First-principles data

We ran r2SCAN+rVV10 on CaCdO2 [P4/mmm] and found that its volume of the conventional unit cell (4 atoms) is 52.84 Å³. We ran r2SCAN+rVV10 on NaHSe (sodium hydrogen selenide) [No. 40] and found that its volume of the conventional unit cell is 293.6 Å³, its number of formula units Z is 4 and its volume per atom is 24.47 Å³. We ran r²SCAN on Zn2MgSrF8 [No. 65] and found that its volume of the conventional unit cell is 312.8 Å³ and its number of atoms in the cell is 24. We ran r²SCAN on CaSr2BaS4 [No. 65] and found that its volume of the conventional unit cell is 444.6 Å³, its number of formula units Z is 2 and its volume per atom is 27.78 Å³.